fcc Ag was studied in PBEsol, where its electronic mean free path ℓ at 300 K equals 52.67 nm.
L12 Al3Sc (in the ScGa3 lattice) was studied in PBEsol, where its electronic mean free path ℓ at 300 K equals 23.49 nm.